LaMnO6Sb in P312 by Boltzmann equation in r2SCAN+U => mean phonon Γ/ω (r2SCAN+U, 300 K) 1.0 %
Mn4OF6 in P42/nmc by Boltzmann equation in r2SCAN+U => mean phonon Γ/ω (r2SCAN+U, 300 K) 9.2 %